Computed values

Task: estimate the r²SCAN+rVV10 shifted to the HSE06 gap result for Ba2Sr2Bi2Se [I4/mmm].
Answer: refractive index in the long-wavelength limit 3.11, optical dielectric constant 9.67, real refractive index (589 nm) 3.63, static electronic birefringence 0.176, birefringence (λ = 589 nm) 0.245 and direct absorption edge (α = 1 μm⁻¹) 1.02 eV

Task: estimate the r²SCAN+rVV10 shifted to the HSE06 gap result for KAuThSe3 [Cmcm].
Answer: refractive index in the long-wavelength limit 2.57, optical dielectric constant 6.61, real refractive index (589 nm) 2.80, static electronic birefringence 0.199, birefringence (λ = 589 nm) 0.263 and direct absorption edge (α = 1 μm⁻¹) 2.57 eV

Task: estimate the r²SCAN+rVV10 shifted to the HSE06 gap result for Na2MnGe2Se6 [I4/mcm].
Answer: refractive index in the long-wavelength limit 2.44, optical dielectric constant 5.94, real refractive index (589 nm) 2.67, static electronic birefringence 0.282, birefringence (λ = 589 nm) 0.345 and direct absorption edge (α = 1 μm⁻¹) 2.50 eV

Task: estimate the r²SCAN shifted to the HSE06 gap result for Cu3TaTeSe2S [Cm].
Answer: refractive index in the long-wavelength limit 2.68, optical dielectric constant 7.18, real refractive index (589 nm) 2.95, static electronic birefringence 0.097, birefringence (λ = 589 nm) 0.140 and direct absorption edge (α = 1 μm⁻¹) 2.86 eV

Q: What does r²SCAN+U shifted to the HSE06 gap give for Ag2Ni3F8 [C2/m]?
A: The refractive index in the long-wavelength limit is 1.57, the optical dielectric constant is 2.46, the real refractive index (589 nm) is 1.58, the static electronic birefringence is 0.009, the birefringence (λ = 589 nm) is 0.009 and the reciprocal dispersive power is 55.

Q: What does r²SCAN+rVV10 shifted to the HSE06 gap give for C7H6HgI2N2 [P21/c]?
A: The refractive index in the long-wavelength limit is 1.98, the optical dielectric constant is 3.93, the real refractive index (589 nm) is 2.07, the static electronic birefringence is 0.112, the birefringence (λ = 589 nm) is 0.151 and the reciprocal dispersive power is 15.

Q: What does r²SCAN+rVV10 shifted to the HSE06 gap give for BaGa2As2 [P21/c]?
A: The refractive index in the long-wavelength limit is 3.40, the optical dielectric constant is 11.6, the real refractive index (589 nm) is 4.54, the static electronic birefringence is 0.225, the birefringence (λ = 589 nm) is 0.710 and the direct absorption edge (α = 1 μm⁻¹) is 1.96 eV.

Q: What does r²SCAN+rVV10 shifted to the HSE06 gap give for CsKTl2Te2 [P-3m1]?
A: The refractive index in the long-wavelength limit is 2.79, the optical dielectric constant is 7.76, the real refractive index (589 nm) is 3.39, the static electronic birefringence is 0.166, the birefringence (λ = 589 nm) is 0.242 and the direct absorption edge (α = 1 μm⁻¹) is 2.28 eV.

Task: estimate the r²SCAN shifted to the HSE06 gap result for ErAgS2 [I41md].
Answer: refractive index in the long-wavelength limit 2.56, optical dielectric constant 6.54, real refractive index (589 nm) 2.72, static electronic birefringence 0.091, birefringence (λ = 589 nm) 0.117 and direct absorption edge (α = 1 μm⁻¹) 3.25 eV

Q: What does r²SCAN shifted to the HSE06 gap give for orthorhombic AgTaO3 [Cmcm]?
A: The refractive index in the long-wavelength limit is 2.29, the optical dielectric constant is 5.26, the real refractive index (589 nm) is 2.38, the static electronic birefringence is 0.007, the birefringence (λ = 589 nm) is 0.010 and the reciprocal dispersive power is 18.

Q: What does r²SCAN shifted to the HSE06 gap + SOC give for Hf2Pt2GaBi [I-42d]?
A: The refractive index in the long-wavelength limit is 4.09, the optical dielectric constant is 16.8, the real refractive index (589 nm) is 5.23, the static electronic birefringence is 0.004, the birefringence (λ = 589 nm) is 0.093 and the direct absorption edge (α = 1 μm⁻¹) is 1.35 eV.

Task: estimate the r²SCAN+rVV10 shifted to the HSE06 gap result for Pr3OsI3 [P21/m].
Answer: refractive index in the long-wavelength limit 4.52, optical dielectric constant 20.5, real refractive index (589 nm) 3.16, static electronic birefringence 2.416, birefringence (λ = 589 nm) 1.015 and direct absorption edge (α = 1 μm⁻¹) 0.45 eV